Calculated properties

formula & symmetry & theory & result \\
\hline
AlB3As4 & P-43m & GFN1-xTB (tight binding) & cell volume V 121.2 Å³; number of formula units Z 1 \\
K$_3$OCl & Pnma, No. 62 & r2SCAN+rVV10 & cell volume V 522.6 Å³; number of atoms in the cell 20 \\
LaAlOTe$_2$ & Pca2$_1$, No. 29 & DFT-PBEsol & cell volume V 487.3 Å³; number of formula units Z 4; volume per atom 24.37 Å³ \\
MgGeAs$_2$ & I-42d, No. 122 & PET-OMAD-S (machine-learned potential) & cell volume V 394.2 Å³; number of atoms in the cell 16 \\
PtS2 & P-3m1 & vdW-DF-cx & cell volume V 52.52 Å³; number of formula units Z 1 \\
SrLaPd$_2$As$_2$ & P-3m1, No. 164 & DFT-PBEsol & cell volume V 134.4 Å³; number of formula units Z 1 \\
Li$_2$ZrMoO$_4$ & P-6m2, No. 187 & MACE-MPA-0 (machine-learned potential) & cell volume V (Z = 1) 86.14 Å³ \\
ScInGaN$_3$ & P3m1, No. 156 & BLYP & cell volume V (Z = 1) 72.43 Å³ \\